Calculated properties

r2SCAN+U+rVV10 predicts that orthorhombic VCl₃ (Fddd) has a spin polarisation of the current along its most favourable direction of 0.0 %, a largest altermagnetic band splitting of 0.00 eV, a mean altermagnetic spin-splitting energy ⟨ΔE⟩ of 0.000 eV and an energy of the lowest non-altermagnetic order relative to the lowest altermagnetic order of -1.4 meV per magnetic atom. r2SCAN gives monoclinic Li₂Cu₂GeO₅ (C2) a spin polarisation of the current along its most favourable direction of 0.0 %, a largest altermagnetic band splitting of 0.00 eV, a mean altermagnetic spin-splitting energy ⟨ΔE⟩ of 0.000 eV and an energy of the lowest non-altermagnetic order relative to the lowest altermagnetic order of -18.0 meV per magnetic atom.